RuSrZn3 (Pm-3m) / r2SCAN / Ru–Zn nearest-neighbor distance: 2.40 Å / Sr–Zn nearest-neighbor distance: 3.39 Å
GaIrMg4 (I4/mcm) / r2SCAN / Ir–Ga nearest-neighbor distance: 2.68 Å / Mg–Ir nearest-neighbor distance: 2.71 Å
C15H15NO5 (P-1) / r2SCAN+rVV10 / H–O nearest-neighbor distance: 0.98 Å / H–N nearest-neighbor distance: 1.03 Å / C–H nearest-neighbor distance: 1.08 Å / C–O nearest-neighbor distance: 1.25 Å / nearest-neighbour spacing d(C–C): 1.37 Å
Ge2NiPt (Pmc21) / r2SCAN / Ni–Ge nearest-neighbor distance: 2.38 Å / Pt–Ge nearest-neighbor distance: 2.44 Å
Ni2CoSe4 (P-1) / r2SCAN / Ni–Se nearest-neighbor distance: 2.35 Å / Co–Se nearest-neighbor distance: 2.41 Å
Br6Fr2LaLi (Fm-3m) / r2SCAN+rVV10 / Li–Br nearest-neighbor distance: 2.71 Å / La–Br nearest-neighbor distance: 2.91 Å / Fr–Br nearest-neighbor distance: 3.98 Å
C3H4KN9O3 (P-1) / r2SCAN+rVV10 / O–H nearest-neighbor distance: 0.98 Å / C–H nearest-neighbor distance: 1.09 Å / O–N nearest-neighbor distance: 1.22 Å / nearest-neighbour spacing d(N–N): 1.31 Å / C–N nearest-neighbor distance: 1.32 Å / K–O nearest-neighbor distance: 2.74 Å